crystal & space group & case & method & remark & result \\
\hline
NbRhCoZn & I-4m2 & at 20 GPa & BEEF-vdW & - & theoretical E_gap 0.00 eV \\
zinc-blende CdS & F-43m & Ge replacing S, 1 in 16 & r2SCAN+rVV10 & doubtful: it includes the strain energy of another functional's geometry & ΔE_sub 4.30 eV \\